compound & space group & functional & energy of formation [eV per atom] & experiment \\
\hline
cadmium titanate & P3̄1c & DFT (r2SCAN) & -2.51 & CdTiO3 (phase not stated): formation enthalpy = -1231 kJ/mol, or -2.5513 eV/atom (298 K) \\
Ti2VMoC4 & I4/mmm & DFT (r2SCAN) & -0.62 & - \\